Computed values

Compound	Symmetry	System	Functional	Remark	Result
Ce2VO2Se2	C2/m	-	DFT (r2SCAN)	-	nearest neighbours (V–O) 2.08 Å; nearest neighbours (Ce–O) 2.29 Å; nearest neighbours (V–Se) 2.72 Å
RbCuZrTe2S	Cmcm	-	r2SCAN+rVV10	-	calculated band gap with spin-orbit coupling 0.00 eV
T-YTaO4	I41/a	Ta vacancy, in the growth that favours it most	r2SCAN with HSE06 band edges	-	formation energy with Fermi level at valence band top (charge +2) 2.49 eV; formation energy with Fermi level at valence band top (charge 0) 5.73 eV; formation energy with Fermi level at valence band top (charge -1) 8.03 eV; formation energy with Fermi level at valence band top (charge -2) 10.32 eV; formation energy with Fermi level at valence band top (charge -4) 16.16 eV
K2Cu5(OH)4Cl8·2H2O	#7	-	r2SCAN+U	-	net magnetic moment 0.03 μB per atom
NiSbTe	#31	-	DFT (r2SCAN)	-	reflectance (450 nm) 56 %; reflectance (550 nm) 57 %; reflectance (633 nm) 54 %; reflectance (650 nm) 54 %
AuH4NSe4W	#82	-	r2SCAN+rVV10	-	volume 18.0 Å³ per atom
amorphous Ge35Sb21S31Te13	-	-	DFT (r2SCAN)	a learned potential made the glass	static dielectric constant 26.690
F2Mn2ORa2Se2	#139	-	DFT (r2SCAN)	-	distance to the next valence band of its spin 1.03 eV
Ca2ZnGa2	C2/m	-	DFT (r2SCAN)	-	interband ε2 (0.5 eV) 47; interband ε2 (0.75 eV) 29; interband ε2 (1 eV) 22; interband ε2 (1.25 eV) 23; interband ε2 (1.5 eV) 23; interband ε2 (2 eV) 17
YScIn6	P4/mmm	-	DFT (r2SCAN)	-	superconducting gap 0.14 meV; London penetration depth 40 nm; coherence length 810 nm; Sommerfeld coefficient with phonon enhancement 15 mJ/(K² mol of formula units); states of both spins at Fermi level 0.51 per eV per atom; plasma energy 6.1 eV
ScI3	-	sheet	r2SCAN+D3(BJ)-ATM	-	ionization potential 6.54 eV
Cu2PdSc8	#12	(110) face, d_slab = 4.5 Å	DFT (r2SCAN)	-	work function 3.06 eV
Na3Ba2SrBiSb2	Amm2	-	r2SCAN+rVV10	-	volume 34.2 Å³ per atom
AlCu3Sr2	#8	-	N12	-	volume 21.4 Å³ per atom
Ti3STe5	P3m1	+1% biaxial strain in the (0001) plane	rev-vdW-DF2	-	volume 25.6 Å³ per atom
cubic FeSi (100) on tetragonal AgGaSe2 (101)	-	-	r2SCAN+rVV10 with HSE06 band edges	-	valence offset (film less substrate) 0.546 eV; conduction offset (film less substrate) 0.613 eV
BeCd4Se5	#82	-	r2SCAN+rVV10	-	mean phonon frequency (Cd) 101 cm-1; mean phonon frequency (Be) 433 cm-1; mean phonon frequency (Se) 153 cm-1
GePbSn	#156	-	vdW-DF3-opt2	-	density of states within about 0.4 eV of the Fermi level 0.370 states/eV per atom
alpha-AgGaO2	-	substitutional carbon impurity at the oxygen site, host decomposition products as atomic reservoirs	r2SCAN with HSE06 band edges	further charges may be stable	formation energy with Fermi level in mid gap 8.67 eV
Ca5In4Pd	#123	-	DFT (r2SCAN)	-	nearest neighbours (Ca–Pd) 3.12 Å; nearest neighbours (Ca–In) 3.30 Å
InS	#58	-	hybrid DFT (HSE06)	-	longest distance from In to its first shell of neighbours 2.803 Å
FeSc2TaS6	P-31m	-	hybrid DFT (HSE06)	-	net magnetic moment 0.30 μB per atom
Nb14S5	Pnma	neutral S vacancy, site 4c at 0.29 0.25 0.08, S-rich	DFT (r2SCAN)	-	formation energy 3.13 eV
O5SrTiV	#15	-	DFT (r2SCAN)	-	site moments (Ti) 0.10 μB; site moments (V) 0.65 μB